At the r²SCAN, against HSE06's band edges level, the Ge_Sc defect in Sc₁₁Nb₃O₂₄ [P1, No. 1] shows a donor ionization energy ΔED from the conduction band edge of 1.05 eV, an acceptor CTL w.r.t. VBM of 3.75 eV and a depth of the defect's deepest level from the nearer band edge of 1.05 eV.

At the r²SCAN, against HSE06's band edges level, Mn on Bi's site in Bi2O2(SO4) [C2/c] shows a donor ionization energy ΔED from the conduction band edge of 3.22 eV, an acceptor CTL w.r.t. VBM of 1.81 eV and a depth of the defect's deepest level from the nearer band edge of 1.81 eV.